At the r2SCAN level, SrLaIn [P63/mmc] shows a density of states at the Fermi energy of 0.12 per eV per atom.